Crystal; Space group; Theory; Result
rhombohedral Co₅MgNi₄Y₂; #160; r2SCAN meta-GGA; volume of the unit cell (hexagonal axes, Z = 6) 998.6 Å³
orthorhombic Ag₂In₂SeTe₃; #38; PET-MAD-S 1.6 (machine-learned potential); cell volume V (32 atoms) 1045 Å³